Computed values

| formula | symmetry | system | theory | bulk elastic modulus [GPa] |
|---|---|---|---|---|
| SrMn(BO3)2 | R-3 | - | r2SCAN+U | 125 |
| C₂H₁₀N₂O₆P₂Zn₂ | P2₁/c, monoclinic | - | r2SCAN+rVV10 | 33 |
| NiPt2P6 | P-3 | - | r2SCAN | 177 |
| Ru₃CuAl₄ | P2/m, monoclinic | - | MACE-MPA-0 (machine-learned potential) | 156 |
| Y2Fe2Rh2IrB4 | Fmmm | - | r2SCAN | 207 |
| Y₂CuZnBi₂O₂ | P-4m2, tetragonal | - | HSE06 | 69 |
| V₂MoFe | Pmma, orthorhombic | - | PBEsol | 240 |
| ordered Zr₀.₂₅Ti₀.₇₅As | P3m1, trigonal | - | r2SCAN | 126 |
| SrAuAs | P6₃/mmc, hexagonal | on the lattice of SrAuP | vdW-DF3-opt2 | 87 |
| Fe2P-type Pt₂Ge | - | - | r2SCAN | 191 |
| CaPd₄Cu₂ | I4/mmm, tetragonal | - | r2SCAN | 128 |
| Sr3Y4O9 | R32 | - | r2SCAN+rVV10 | 121 |